First-principles data

* scheelite-type calcium molybdenum oxide: PBEsol+U volume of the unit cell (Z = 4) 305.0 Å³, volume per atom 12.71 Å³
* trimanganese diphosphide (Cmcm): r²SCAN+rVV10 volume of the conventional unit cell 276.2 Å³, number of atoms in the cell 20, volume per atom 13.81 Å³
* SbTaC2 (P63mc): LDA (remark: doubtful: it relaxed to a cell whose proportions differ from the given one's by over 8%) conventional cell volume 140.4 Å³, number of formula units Z 2
* stannite ZnCu₂SiTe₄ (I-42m): r2SCAN unit cell volume (Z = 2) 425.3 Å³
* Ba2Y2Ge2O (I4/mmm): PBEsol cell volume V 371.3 Å³, number of formula units Z 2
* MoW₂HfN₄ (P3m1): PET-MAD-S 1.6 (machine-learned potential) conventional cell volume 83.54 Å³, number of formula units Z 1, volume per atom 10.44 Å³
* Co₂NdMgP₂ (P-3m1): SevenNet-l3i5 (machine-learned potential) volume of the conventional unit cell (6 atoms) 91.62 Å³
* YbLa (Pm-3m): r2SCAN volume of the unit cell 73.04 Å³, number of formula units Z 1